We ran the RPA on a reaction (on r2SCAN's orbitals, with some energies from r2SCAN) on grossite (calcium dialuminate) (reaction: release_O2) (remark: from its rivals) and found that its RPA decomposition energy per O2 released is 11.28 eV per molecule.